Calculated properties

crystal	space group	method	result	experiment
SrLaBi2S6	P2_1/c	r2SCAN+rVV10 shifted to the HSE06 gap	static index of refraction (electronic only) 2.99; ε∞ 8.93; refractive index at 589 nm 3.45; Δn (long-wavelength limit) 0.311; optical birefringence at 589 nm 0.591; direct-transition absorption onset at α = 1 × 10⁴ cm⁻¹ 1.94 eV	-
Ba2As2TeO9	P-1	r2SCAN shifted to the HSE06 gap	static index of refraction (electronic only) 1.82; ε∞ 3.31; refractive index at 589 nm 1.85; Δn (long-wavelength limit) 0.072; optical birefringence at 589 nm 0.083; Abbe value 37	-
CaGeSeO6	P312	r2SCAN shifted to the HSE06 gap	static index of refraction (electronic only) 1.82; ε∞ 3.33; refractive index at 589 nm 1.85; Δn (long-wavelength limit) 0.054; optical birefringence at 589 nm 0.058; Abbe value 50	-
C16H14N2O10	P-1	r2SCAN+rVV10 shifted to the HSE06 gap	static index of refraction (electronic only) 1.80; ε∞ 3.24; refractive index at 589 nm 1.88; Δn (long-wavelength limit) 0.488; optical birefringence at 589 nm 0.620; Abbe value 12	-
BaSnF4 (barium tin tetrafluoride)	Amm2	r2SCAN shifted to the HSE06 gap	static index of refraction (electronic only) 1.65; ε∞ 2.72; refractive index at 589 nm 1.68; Δn (long-wavelength limit) 0.028; optical birefringence at 589 nm 0.030; Abbe value 32	-
CrV2O7	Pa-3	r2SCAN+U shifted to the HSE06 gap	static index of refraction (electronic only) 2.42; ε∞ 5.85; refractive index at 589 nm 3.37; direct-transition absorption onset at α = 1 × 10⁴ cm⁻¹ 2.01 eV; calculated energy difference ΔE (absorption onset minus band gap) 0.07 eV; direct-transition absorption onset at α = 10 × 10⁴ cm⁻¹ 2.01 eV	-
Tb2O2Se (terbium oxide selenide)	P-3m1	r2SCAN shifted to the HSE06 gap	static index of refraction (electronic only) 2.25; ε∞ 5.06; refractive index at 589 nm 2.32; Δn (long-wavelength limit) 0.035; optical birefringence at 589 nm 0.035; Abbe value 24	-
YBiOSe2	P4/nmm	r2SCAN+rVV10 shifted to the HSE06 gap	static index of refraction (electronic only) 3.80; ε∞ 14.4; refractive index at 589 nm 4.23; Δn (long-wavelength limit) 1.231; optical birefringence at 589 nm 1.389; direct-transition absorption onset at α = 1 × 10⁴ cm⁻¹ 1.04 eV	-
Ba3InAl2O8	C2/m	r2SCAN shifted to the HSE06 gap	static index of refraction (electronic only) 1.91; ε∞ 3.67; refractive index at 589 nm 2.07; Δn (long-wavelength limit) 0.266; optical birefringence at 589 nm 0.573; direct-transition absorption onset at α = 1 × 10⁴ cm⁻¹ 2.44 eV	-
Sr2GaSbTe5	Cmc2_1	r2SCAN+rVV10 shifted to the HSE06 gap	static index of refraction (electronic only) 3.33; ε∞ 11.1; refractive index at 589 nm 4.43; Δn (long-wavelength limit) 0.269; optical birefringence at 589 nm 1.430; direct-transition absorption onset at α = 1 × 10⁴ cm⁻¹ 1.43 eV	-
LiFe(SeO3)2	I-42d	r2SCAN+U shifted to the HSE06 gap	static index of refraction (electronic only) 1.86; ε∞ 3.46; refractive index at 589 nm 1.92; Δn (long-wavelength limit) 0.060; optical birefringence at 589 nm 0.064; Abbe value 21	-
SO2F2 (sulfuryl difluoride)	P4_12_12	r2SCAN+rVV10 shifted to the HSE06 gap	static index of refraction (electronic only) 1.46; ε∞ 2.14; refractive index at 589 nm 1.47; Δn (long-wavelength limit) 0.049; optical birefringence at 589 nm 0.051; Abbe value 90	-
C7H13EuN2O12	P-1	r2SCAN+rVV10 shifted to the HSE06 gap	static index of refraction (electronic only) 1.66; ε∞ 2.75; refractive index at 589 nm 1.69; Δn (long-wavelength limit) 0.203; optical birefringence at 589 nm 0.225; Abbe value 21	-
MgSn2O5	Cmcm	r2SCAN shifted to the HSE06 gap	static index of refraction (electronic only) 1.82; ε∞ 3.32; refractive index at 589 nm 1.85; Δn (long-wavelength limit) 0.038; optical birefringence at 589 nm 0.039; Abbe value 34	-
Li3Pb2USe6	C2/m	r2SCAN+rVV10 shifted to the HSE06 gap	static index of refraction (electronic only) 2.87; ε∞ 8.24; refractive index at 589 nm 3.32; Δn (long-wavelength limit) 0.173; optical birefringence at 589 nm 0.311; direct-transition absorption onset at α = 1 × 10⁴ cm⁻¹ 1.77 eV	-
Sr24Ta8O43	P1	r2SCAN shifted to the HSE06 gap	static index of refraction (electronic only) 1.95; ε∞ 3.81; refractive index at 589 nm 2.06	-
Rb3AgBe2F8	P-3m1	r2SCAN shifted to the HSE06 gap	static index of refraction (electronic only) 1.44; ε∞ 2.08; refractive index at 589 nm 1.45; Δn (long-wavelength limit) 0.003; optical birefringence at 589 nm 0.003; Abbe value 100	-
CsCe2Cl6	P-31m	r2SCAN+U shifted to the HSE06 gap	static index of refraction (electronic only) 2.10; ε∞ 4.43; refractive index at 589 nm 1.54; Δn (long-wavelength limit) 1.138; optical birefringence at 589 nm 0.292; direct-transition absorption onset at α = 1 × 10⁴ cm⁻¹ 0.86 eV	-
V4O3F9	C2	r2SCAN+U shifted to the HSE06 gap	static index of refraction (electronic only) 2.03; ε∞ 4.13; refractive index at 589 nm 1.95; Δn (long-wavelength limit) 0.249; optical birefringence at 589 nm 0.780; direct-transition absorption onset at α = 1 × 10⁴ cm⁻¹ 2.03 eV	-
SrCa3S4	Cmmm	r2SCAN shifted to the HSE06 gap	static index of refraction (electronic only) 2.11; ε∞ 4.47; refractive index at 589 nm 2.19; Δn (long-wavelength limit) 0.001; optical birefringence at 589 nm 0.001; Abbe value 19	-
AgZnInTe3	Cm	r2SCAN+rVV10 shifted to the HSE06 gap	static index of refraction (electronic only) 2.92; ε∞ 8.54; refractive index at 589 nm 3.28; Δn (long-wavelength limit) 0.069; optical birefringence at 589 nm 0.503; direct-transition absorption onset at α = 1 × 10⁴ cm⁻¹ 1.31 eV	-
SrCa7Mn5Ti3O22	P1	r2SCAN+U shifted to the HSE06 gap	static index of refraction (electronic only) 2.26; ε∞ 5.10; refractive index at 589 nm 2.49; Δn (long-wavelength limit) 0.054; optical birefringence at 589 nm 0.216; direct-transition absorption onset at α = 1 × 10⁴ cm⁻¹ 1.85 eV	-
CoFeF4	P2_1/c	r2SCAN+U shifted to the HSE06 gap	static index of refraction (electronic only) 1.54; ε∞ 2.39; refractive index at 589 nm 1.56; Δn (long-wavelength limit) 0.011; optical birefringence at 589 nm 0.011; Abbe value 62	-
Ca3(PO4)2	Amm2	r2SCAN shifted to the HSE06 gap	static index of refraction (electronic only) 1.63; ε∞ 2.66; refractive index at 589 nm 1.64; Δn (long-wavelength limit) 0.019; optical birefringence at 589 nm 0.019; Abbe value 68	Ca3(PO4)2 (α, P21/c): size of the birefringence 0.003; Ca3(PO4)2 (β (whitlockite), R3c): refractive index 1.629 (at 589 nm)
Y4N2Se2S	C2/m	r2SCAN shifted to the HSE06 gap	static index of refraction (electronic only) 2.43; ε∞ 5.92; refractive index at 589 nm 2.58; Δn (long-wavelength limit) 0.058; optical birefringence at 589 nm 0.086; direct-transition absorption onset at α = 1 × 10⁴ cm⁻¹ 3.06 eV	-
K3TaTeSe3	R3m	r2SCAN+rVV10 shifted to the HSE06 gap	static index of refraction (electronic only) 2.21; ε∞ 4.89; refractive index at 589 nm 2.42; Δn (long-wavelength limit) 0.011; optical birefringence at 589 nm 0.040; direct-transition absorption onset at α = 1 × 10⁴ cm⁻¹ 2.74 eV	-
CaCrIrO6	P-31c	r2SCAN shifted to the HSE06 gap	static index of refraction (electronic only) 3.43; ε∞ 11.8; refractive index at 589 nm 2.17; Δn (long-wavelength limit) 2.077; optical birefringence at 589 nm 0.990; direct-transition absorption onset at α = 1 × 10⁴ cm⁻¹ 1.32 eV	-
CaZnOSe	Cmc2_1	r2SCAN shifted to the HSE06 gap	static index of refraction (electronic only) 2.15; ε∞ 4.64; refractive index at 589 nm 2.24; Δn (long-wavelength limit) 0.119; optical birefringence at 589 nm 0.145; Abbe value 18	-
Na4Zr3S8	R-3m	r2SCAN shifted to the HSE06 gap	static index of refraction (electronic only) 2.41; ε∞ 5.82; refractive index at 589 nm 2.82; Δn (long-wavelength limit) 0.251; optical birefringence at 589 nm 0.602; direct-transition absorption onset at α = 1 × 10⁴ cm⁻¹ 2.09 eV	-
La3MnGaS7	P6_3	r2SCAN shifted to the HSE06 gap	static index of refraction (electronic only) 2.48; ε∞ 6.14; refractive index at 589 nm 2.61; Δn (long-wavelength limit) 0.001; optical birefringence at 589 nm 0.007; Abbe value 13	-
FrPaF6	R-3	r2SCAN shifted to the HSE06 gap	static index of refraction (electronic only) 1.52; ε∞ 2.31; refractive index at 589 nm 1.53; Δn (long-wavelength limit) 0.020; optical birefringence at 589 nm 0.020; Abbe value 72	-
MnHfSb2O8	Cmmm	r2SCAN+U shifted to the HSE06 gap	static index of refraction (electronic only) 2.01; ε∞ 4.05; refractive index at 589 nm 2.09; Δn (long-wavelength limit) 0.098; optical birefringence at 589 nm 0.056; direct-transition absorption onset at α = 1 × 10⁴ cm⁻¹ 2.62 eV	-